At the r2SCAN level, MgSeO3·2H2O (P21/c) shows a Mg root mean square displacement (1D RMSD) at 0 K of 0.053 angstrom, a H root mean square displacement (1D RMSD) at 0 K of 0.137 angstrom, a Se root mean square displacement (1D RMSD) at 0 K of 0.039 angstrom and an O root mean square displacement (1D RMSD) at 0 K of 0.065 angstrom. At the r2SCAN level, Cu2ZnSiTeS3 (Cm, no. 8) (remark: without LO-TO splitting) shows a highest Γ-point phonon frequency of 479 cm⁻¹.